When a Sn-on-Sr antisite defect (SnSr) in strontium tin oxide (space group Cmcm, No. 63) is calculated with r²SCAN with HSE06 band edges, the transition level above valence band (+2/0) is 2.36 eV and the transition level below conduction band (+2/0) is 1.77 eV.
We ran HSE06 hybrid DFT on Al on Si's site next to Hf on Si's site in beta-Si3N4 (space group P63/m) (remark: some electrons of Al_Si–Hf_Si(-2) may be the host's own; some electrons of Al_Si–Hf_Si(-3) may be the host's own) and found that its transition level above valence band (-2/-3) is 5.36 eV and its transition level below conduction band (-2/-3) is 0.42 eV.
When substitutional La on the Hg site (LaHg) in MgHg₃Te₄ (space group P4̄3m, No. 215) is calculated with HSE06 hybrid DFT, the transition level above valence band (+1/0) is 0.77 eV and the transition level below conduction band (+1/0) is 0.00 eV.
We ran DD-RSH-CAM on interstitial O (Oᵢ) in barium metatitanate (space group C222₁, No. 20) (remark: further charges may be stable) and found that its transition level above valence band (0/-2) is 3.20 eV and its transition level below conduction band (0/-2) is 1.44 eV.
We ran HSE06 hybrid DFT on substitutional Mg on the Ga site (MgGa) in RbGaCr₂O₈ (space group C2/m, No. 12) (remark: further charges may be stable) and found that its transition level above valence band (+1/-1) is 0.67 eV and its transition level below conduction band (+1/-1) is 3.09 eV.
When an In-on-S antisite defect (InS) in LaInS₃ (space group Pnma, No. 62) (4c position, (x, y, z) = (0.35, 0.25, 0.51)) is calculated with DD-RSH-CAM (remark: further charges may be stable), the transition level above valence band (+3/+2) is 1.21 eV, the transition level below conduction band (+3/+2) is 0.75 eV, the transition level above valence band (+2/0) is 1.61 eV, the transition level below conduction band (+2/0) is 0.35 eV, the transition level above valence band (0/-1) is 1.62 eV and the transition level below conduction band (0/-1) is 0.34 eV.
When Al on Zn's site in SrZnO2 (space group Pnma) is calculated with HSE06 hybrid DFT (remark: further charges may be stable), the transition level above valence band (+1/0) is 3.80 eV and the transition level below conduction band (+1/0) is 0.03 eV.
When substitutional Mo on the La site (MoLa) in hexagonal lanthanum sesquioxide (space group P3̄m1, No. 164) is calculated with r²SCAN with HSE06 band edges, the transition level above valence band (+3/+2) is 2.54 eV, the transition level below conduction band (+3/+2) is 2.74 eV, the transition level above valence band (+2/+1) is 3.16 eV, the transition level below conduction band (+2/+1) is 2.13 eV, the transition level above valence band (-1/-2) is 3.99 eV and the transition level below conduction band (-1/-2) is 1.30 eV.
When substitutional Al on the Si site (AlSi) in Ca₂ThSi₈O₂₀ (space group I422, No. 97) is calculated with HSE06 hybrid DFT, the transition level above valence band (0/-1) is 1.51 eV and the transition level below conduction band (0/-1) is 5.28 eV.
When a vacancy on the Mg sublattice (VMg) in Cu₂MgSiTeSe₃ (space group Cm, No. 8) is calculated with r²SCAN with HSE06 band edges (remark: further charges may be stable), the transition level above valence band (-1/-2) is 0.35 eV and the transition level below conduction band (-1/-2) is 1.43 eV.
We ran HSE06 hybrid DFT on F on O's site in LiTaO3 (space group Pnma) (site 4c at 0.39 0.25 0.69) (remark: further charges may be stable) and found that its transition level above valence band (+1/0) is 4.24 eV and its transition level below conduction band (+1/0) is 0.00 eV.
When interstitial Cu (Cuᵢ) in YCuSe₂ (space group C2/m, No. 12) is calculated with r²SCAN with HSE06 band edges, the transition level above valence band (+1/0) is 1.91 eV and the transition level below conduction band (+1/0) is 0.06 eV.
When Al on Ga's site in amorphous InGaZnO4 (mean over sites) is calculated with r2SCAN meta-GGA (remark: the same calculation in HSE06 failed its lab check; a learned potential made the glass), the transition level above valence band (+1/0) is -0.07 eV.
When a vacancy on the Se sublattice (VSe) in dibismuth triselenide (space group C2/m, No. 12) (4i site at (0.43, 0, 0.14)) is calculated with HSE06 hybrid DFT (remark: further charges may be stable), the transition level above valence band (+2/+1) is 0.84 eV, the transition level below conduction band (+2/+1) is 0.00 eV, the transition level above valence band (+1/0) is 0.84 eV and the transition level below conduction band (+1/0) is 0.00 eV.
We ran HSE06 hybrid DFT on interstitial Si (Siᵢ) in K₂Ca₆Si₄O₁₅ (space group P2/c, No. 13) and found that its transition level above valence band (-2/-4) is 6.46 eV and its transition level below conduction band (-2/-4) is 0.20 eV.
When substitutional F on the O site (FO) in lead zirconate titanate 50/50 (space group R3m, No. 160) (9b (0.17, 0.83, 0.29)) is calculated with HSE06 hybrid DFT (remark: further charges may be stable), the transition level above valence band (+1/0) is 3.10 eV and the transition level below conduction band (+1/0) is 0.81 eV.